Calculated properties

Tl4BrCl3 (Im-3m); r2SCAN+rVV10; total magnetic moment: 0.00 μB/formula unit
HgKAsO4 (Fdd2); r²SCAN; net magnetic moment: 0.00 μB/formula unit
Li2CuN (P6/mmm); r²SCAN; net moment m per formula unit: 0.00 μ_B
La3ScO6 (R-3); r²SCAN; magnetic moment: 0.00 μB/formula unit
orthorhombic MnCu2GeSe4; PBEsol (remark: other calculations of this phase find no net moment); net moment: 4.91 μB/formula unit
yttrium gold silicide (YAuSi) (P63mc); PBEsol; magnetic moment: 0.00 μB per formula unit
ScTi4Tl5 (P4/mmm); TM (remark: doubtful: the cells may be in different spin or electronic states, so their differences needn't come from the stated change; another spin order may be lower); total spin moment: 0.53 μB per formula unit
CsCl-type thorium monoantimonide; r2SCAN+rVV10; total magnetic moment per formula unit: 0.69 μB
Ag8Rh7SbS16 (Cm); r2SCANh; total spin moment: 0.00 μB per formula unit
intermetallic CoNi3Cu2 (P3m1); TASK (remark: another spin order may be lower); total magnetic moment: 3.76 μB/formula unit
intermetallic TaAu4Al (Cmmm); r²SCAN (remark: the magnetic order is undecided); total magnetic moment: 0.00 μB/formula unit
sodium copper sulfide (NaCuS2) (C2/m); HSE06; total spin moment per formula unit: 0.00 μB
thallium iron oxide (TlFeO2) (I-42d); r2SCAN+rVV10; total magnetic moment: 0.00 μB per formula unit
AgBiCr2O8 (I-4); r²SCAN; net moment: 0.00 μB/formula unit
barium thorium zirconium nitride (Ba2ThZr4N8) (I4mm); r²SCAN; magnetic moment: 0.00 μB per formula unit
Ba2Cu2GaF12 (P-1); r²SCAN; total magnetic moment: 0.00 μB per formula unit